DFT results

Sr4Zr3PbO12 (Im-3m) by r2SCAN meta-GGA → frequency of the lowest Γ-point optical mode (negative values denote imaginary frequencies) -172.7 cm⁻¹, direction-averaged optical dielectric constant 4.265, n_avg (long-wavelength limit, mean over directions) 2.065, double refraction (ne − no) 0.000
IrAg₇ (Fm-3m), (001) in-plane biaxial strain of +1.5% by DFT (PBEsol) → frequency of the lowest Γ-point optical mode (negative values denote imaginary frequencies) 72.27 cm⁻¹